DFT results

Within r²SCAN, Li2AgPS4 [Pmn21] is found to have a formation energy of -0.82 eV/atom.
Ti2TaRh [P4/mmm] was studied in r²SCAN, where its formation energy equals -0.46 eV/atom.